Simulation summary

w-boron nitride in #186 was studied in LDA, where its conventional cell volume equals 23.19 Å³ and its number of formula units Z equals 2.

the Cr-Ru compound Cr2Ru in #227 was studied in GAM, where its conventional cell volume (Z = 8) equals 294.1 Å³.

Within SCAN+rVV10, Ga4AlP4As in #119 is found to have a conventional cell volume of 412.9 Å³ and a number of formula units Z of 2.

Within GGA-PBEsol, Ta4AuC2As in #187 is found to have a conventional cell volume (8 atoms) of 114.4 Å³.

Within GGA-PBEsol, hafnium orthosilicate in #65 is found to have a conventional cell volume (Z = 2) of 121.2 Å³ and a volume per atom of 10.10 Å³.

Within GGA-PBEsol, the Sr-Ni-Au-Zn compound SrNiAuZn2 in #63 is found to have a conventional cell volume (Z = 4) of 377.8 Å³.

Within LDA, the tantalum zirconium carbide TaZr3C4 in #187 is found to have a conventional cell volume of 113.6 Å³, a number of atoms in the cell of 8 and a volume per atom of 14.20 Å³.

the Cr-Mo compound CrMo7 in #123 was studied in PET-OMat-S (machine-learned potential), where its conventional cell volume equals 122.4 Å³, its number of atoms in the cell equals 8 and its volume per atom equals 15.30 Å³.

the mercury selenide HgSe2 in #225 was studied in OFR2, where its conventional cell volume equals 298.6 Å³ and its number of formula units Z equals 4.

Within r2SCAN+D3, the Mg-Cu compound Mg2Cu in #70 is found to have a conventional cell volume of 829.0 Å³ and a number of formula units Z of 16.

Within r²SCAN, CaLaO(BO3) in #155 is found to have a conventional cell volume (hexagonal axes) of 844.2 Å³ and a number of formula units Z of 9.

Within r²SCAN, the Zr-Rh-Ga compound Zr2Rh5Ga in #55 is found to have a conventional cell volume (Z = 2) of 244.0 Å³.